Simulation summary

DFT-PBEsol run on ScCuO3 in Pbcm finished: cell volume V (Z = 4) = 210.8 Å³
DFT-r2SCAN run on Al₂YC₂ in No. 164 finished: cell volume V (Z = 1) = 64.00 Å³
DFT-r2SCAN run on Cs2La4O4Te3 in I4/mmm finished: cell volume V = 709.3 Å³, number of atoms in the cell = 26, volume per atom = 27.28 Å³
MS-B86bl run on Al₃PdFe₂ in No. 164 finished: cell volume V (6 atoms) = 74.47 Å³
DFT (LDA) run on CdAgCuGeS₃Se in No. 1 finished: cell volume V (8 atoms) = 166.7 Å³
PET-OMat-S+D3(BJ) (machine-learned potential) run on SnMg₂SiN₄ in No. 121 finished: cell volume V = 193.7 Å³, number of formula units Z = 2
DFT-r2SCAN run on Ni₂Ca₃O₆ in No. 167 finished: cell volume V (hexagonal axes, 66 atoms) = 742.4 Å³
DFT-r2SCAN run on LiCu2S2 in I-42d finished: cell volume V (Z = 4) = 307.4 Å³, volume per atom = 15.37 Å³
RPBE run on potassium magnesium fluoride fluoroperovskite finished: cell volume V (5 atoms) = 70.48 Å³
DFT-PBEsol run on TaVB4 in P6/mmm finished: cell volume V = 50.16 Å³, number of formula units Z = 1
PBE+U run on Mn₂Rb₂Cs₂O₅ in No. 15 finished: cell volume V (Z = 4) = 993.1 Å³, volume per atom = 22.57 Å³
DFT-r2SCAN run on rocksalt neodymium monoxide finished: cell volume V = 127.2 Å³, number of formula units Z = 4
DFT-r2SCAN run on Ca₂HBr₂F in No. 115 finished: cell volume V (6 atoms) = 122.5 Å³, volume per atom = 20.42 Å³
r2SCAN+U run on MnZn₂O₃ in No. 157 finished: cell volume V (12 atoms) = 147.7 Å³
MACE-MPA-0+D3(BJ) (machine-learned potential) run on ordered Cd₀.₇₅Zn₀.₂₅S₀.₅Se₀.₅ in No. 35 finished: cell volume V = 405.9 Å³, number of atoms in the cell = 16, volume per atom = 25.37 Å³
PET-OMat-S (machine-learned potential) run on NiCoRu₂ in No. 47 finished: cell volume V (4 atoms) = 49.09 Å³